Simulation summary

Formula	Space group	Case	Theory	Volume [Å³ per atom]
PdCu$_{2}$Al$_{3}$	P4/mmm	+0.8% equibiaxial strain in (001)	r2SCAN-L	13.5